Co3Ni2Cu (P4mm)
functional: PBEsol+DMFT
electronic heat capacity coefficient: 99.42 mJ/(mol K²)

Ti6Ni2N (C2/m, No. 12), (100)-oriented surface, 5.0 Å thick
functional: PBEsol+DMFT
electronic heat capacity coefficient: 50.193 mJ/(mol K²)